Calculated properties

## Sn2AgSbTe4 (Cmmm, #65), temperature: 300
PET-OMAD, anharmonic (SCPH) (on a structure that the potential relaxed and DFT didn't) results
lowest static frequency in the superlattice at 300 K by SCPH in a learned potential: 16 cm⁻¹
static frequency of the softest mode that doubles the cell at 300 K by SCPH in a learned potential: 24 cm⁻¹
static frequency of the lowest optical mode at Γ, if it's polar, at 300 K by SCPH in a learned potential: 32 cm⁻¹
anharmonicity σ at 300 K by SCPH in a learned potential: 0.37
vibrational free energy at 300 K by SCPH in a learned potential: -78.1 meV per atom
temperature from which it is stable by SCPH in a learned potential: 0.0 K

## AgBa2Sb (Fm-3m, #225), temperature: 300
PET-OMat, anharmonic (SCPH) (on a structure that the potential relaxed and DFT didn't) results
lowest static frequency in the superlattice at 300 K by SCPH in a learned potential: 26 cm⁻¹
static frequency of the softest mode that doubles the cell at 300 K by SCPH in a learned potential: 38 cm⁻¹
static frequency of the lowest optical mode at Γ, if it's polar, at 300 K by SCPH in a learned potential: 54 cm⁻¹
anharmonicity σ at 300 K by SCPH in a learned potential: 0.29
vibrational free energy at 300 K by SCPH in a learned potential: -94.7 meV per atom
temperature from which it is stable by SCPH in a learned potential: 0.0 K

## Tl2MnF6 (F-43m), temperature: 300
PET-OMat, anharmonic (SCPH) (on a structure that the potential relaxed and DFT didn't) results
lowest static frequency in the superlattice at 300 K by SCPH in a learned potential: 27 cm⁻¹
static frequency of the softest mode that doubles the cell at 300 K by SCPH in a learned potential: 35 cm⁻¹
static frequency of the lowest optical mode at Γ, if it's polar, at 300 K by SCPH in a learned potential: 51 cm⁻¹
anharmonicity σ at 300 K by SCPH in a learned potential: 0.43
vibrational free energy at 300 K by SCPH in a learned potential: -28.6 meV per atom
temperature from which it is stable by SCPH in a learned potential: 0.0 K

## cubic manganese hexafluorozirconate, temperature: 300
PET-OMat, anharmonic (SCPH) (on a structure that the potential relaxed and DFT didn't) results
lowest static frequency in the superlattice at 300 K by SCPH in a learned potential: 34 cm⁻¹
static frequency of the softest mode that doubles the cell at 300 K by SCPH in a learned potential: 34 cm⁻¹
anharmonicity σ at 300 K by SCPH in a learned potential: 0.29
vibrational free energy at 300 K by SCPH in a learned potential: 1.1 meV per atom
temperature from which it is stable by SCPH in a learned potential: 0.0 K

## CuAgI2 (P-4m2, #115), temperature: 300
PET-OMAD, anharmonic (SCPH) (on a structure that the potential relaxed and DFT didn't) results
lowest static frequency in the superlattice at 300 K by SCPH in a learned potential: 16 cm⁻¹
static frequency of the softest mode that doubles the cell at 300 K by SCPH in a learned potential: 23 cm⁻¹
static frequency of the lowest optical mode at Γ, if it's polar, at 300 K by SCPH in a learned potential: 34 cm⁻¹
anharmonicity σ at 300 K by SCPH in a learned potential: 0.42
vibrational free energy at 300 K by SCPH in a learned potential: -75.2 meV per atom
temperature from which it is stable by SCPH in a learned potential: 0.0 K

## CaAgBr3 (P-6c2, #188), temperature: 300
PET-OMAD, anharmonic (SCPH) (on a structure that the potential relaxed and DFT didn't) results
lowest static frequency in the superlattice at 300 K by SCPH in a learned potential: -7 cm⁻¹
static frequency of the softest mode that doubles the cell at 300 K by SCPH in a learned potential: -7 cm⁻¹
anharmonicity σ at 300 K by SCPH in a learned potential: 0.44
vibrational free energy at 300 K by SCPH in a learned potential: -70.1 meV per atom

## NiHgF6 (R-3, #148), temperature: 300
PET-OMat, anharmonic (SCPH) (on a structure that the potential relaxed and DFT didn't) results
lowest static frequency in the superlattice at 300 K by SCPH in a learned potential: 25 cm⁻¹
static frequency of the softest mode that doubles the cell at 300 K by SCPH in a learned potential: 38 cm⁻¹
anharmonicity σ at 300 K by SCPH in a learned potential: 0.32
vibrational free energy at 300 K by SCPH in a learned potential: 7.2 meV per atom
temperature from which it is stable by SCPH in a learned potential: 0.0 K

## SnPdZr (F-43m, #216), temperature: 300
PET-OMAD, anharmonic (SCPH), on a structure that the potential relaxed and DFT didn't results
lowest static frequency in the superlattice at 300 K by SCPH in a learned potential: 52 cm⁻¹
static frequency of the softest mode that doubles the cell at 300 K by SCPH in a learned potential: 81 cm⁻¹
static frequency of the lowest optical mode at Γ, if it's polar, at 300 K by SCPH in a learned potential: 171 cm⁻¹
anharmonicity σ at 300 K by SCPH in a learned potential: 0.16
vibrational free energy at 300 K by SCPH in a learned potential: -28.5 meV per atom
temperature from which it is stable by SCPH in a learned potential: 0.0 K